Calculated properties

formula; symmetry; theory; remark; log₁₀ Dtr of O (or upper bound) at 1200 K for a vacancy fraction of 2% on its sublattice (classical MD, DFT-corrected potential) [cm²/s]; log₁₀ σ_O (ionic, 1200 K, 2% of O sites vacant, value or upper limit) [log₁₀ of S/cm]
Ir₂O₆Y; P-31m; PET-OMat corrected by r2SCAN, by classical dynamics; an upper limit; -9.44; -3.84